Computed values

O4PbZn2 (Fd-3m, No. 227); DFT-r2SCAN; cell volume (Z = 8) 680.8 Å³
ordered Na1.75Li0.25O (P-43m, No. 215); DFT-r2SCAN; cell volume 158.3 Å³; number of atoms in the cell 12
ordered Cd0.8Hg0.2Se (I-4m2, No. 119); PBEsol+D3(BJ); cell volume (20 atoms) 561.8 Å³; volume per atom 28.09 Å³
CaCr4O8Sr (Immm, No. 71); PBE+U; cell volume 379.1 Å³; number of formula units Z 2
NbO4Tl3 (I-42m, No. 121); DFT-PBEsol; cell volume (16 atoms) 352.9 Å³; volume per atom 22.05 Å³
Cu2Mn3O8 (C2/m, No. 12); DFT-PBE; cell volume 267.3 Å³; number of formula units Z 2
Li6Al2Sn (P-3m1); DFT-r2SCAN; cell volume 152.5 Å³; number of atoms in the cell 9
Ga2NbO5 (Pc, No. 7); DFT-r2SCAN; cell volume 753.9 Å³; number of formula units Z 8
L12 AlNi3; DFT-r2SCAN; cell volume (4 atoms) 43.84 Å³
InLuO8Ta2 (Cm, No. 8); DFT-PBEsol; cell volume (Z = 2) 346.5 Å³
O2SSrZr (P4mm, No. 99); DFT-PBEsol; cell volume (Z = 1) 90.41 Å³
Ag2Cl5K3 (Imm2, No. 44); r2SCAN+rVV10; cell volume 523.0 Å³; number of formula units Z 2
MgSrCu2 (P63/mmc); DFT-PBEsol; cell volume (Z = 2) 178.7 Å³
MoCo3 (P-6m2); DFT-PBEsol; cell volume (Z = 1) 46.82 Å³
HfS4Zr (C2/m, No. 12); r2SCAN+D3(BJ); cell volume 538.5 Å³; number of formula units Z 4
SrPbZr2O6 (P4mm); MACE-MPA-0+D3(BJ) (machine-learned potential); cell volume (10 atoms) 147.6 Å³; volume per atom 14.76 Å³
Nb2Ta (Cmmm, No. 65); DFT-PBEsol; cell volume (12 atoms) 210.9 Å³; volume per atom 17.57 Å³
MgSnP2 (Pmc21); DFT-r2SCAN; cell volume 199.6 Å³; number of formula units Z 2
C8NbSi7 (P3m1, No. 156); PET-OMat-S (machine-learned potential); cell volume (16 atoms) 175.6 Å³; volume per atom 10.97 Å³
B1 ClLi; DFT-r2SCAN; cell volume (8 atoms) 134.0 Å³; volume per atom 16.75 Å³
CdS3Zn2 (Cc, No. 9); DFT-r2SCAN; cell volume (24 atoms) 511.4 Å³
BiLuO2Y (I4mm, No. 107); DFT-r2SCAN; cell volume (10 atoms) 195.9 Å³
Rb4ClF3 (Pm-3m); PBE+D3; cell volume (Z = 1) 220.8 Å³
Al2As3In2Sb (Pmm2, No. 25); DFT-PBEsol; cell volume 214.2 Å³; number of formula units Z 1
Al2Be3Co2Rh4 (R-3m, No. 166); DFT-r2SCAN; cell volume (hexagonal axes, Z = 3) 382.5 Å³
Ag2AuIn4 (C2/m, No. 12); PET-OMAD-S (machine-learned potential); cell volume (Z = 2) 305.5 Å³; volume per atom 21.82 Å³
Al4As5B2P (P3m1, No. 156); LC-ωPBE; cell volume 223.4 Å³; number of atoms in the cell 12; volume per atom 18.62 Å³
WPt5Zn4 (P4/mmm); PET-OMat-S (machine-learned potential); cell volume 148.4 Å³; number of atoms in the cell 10; volume per atom 14.84 Å³
Cu2OSe (I-42d, No. 122); DFT-r2SCAN; cell volume (Z = 4) 239.7 Å³
Ag2Pd6Pt (C2/m, No. 12); EAM (force field); cell volume (Z = 2) 272.4 Å³
zinc-blende BP (F-43m, No. 216); AFQMC; cell volume 93.06 Å³; number of formula units Z 4
O12Sc6W (R-3, No. 148); r2SCAN+rVV10; cell volume (hexagonal axes, Z = 3) 640.5 Å³